compound; symmetry; theory; average on-site force constant of Y [N/m]; average on-site force constant of Fe [N/m]; average on-site force constant of Al [N/m]; average on-site force constant of O [N/m]
Y3Fe2Al3O12; Ia-3d; r2SCAN+U; 222; 257; 434; 230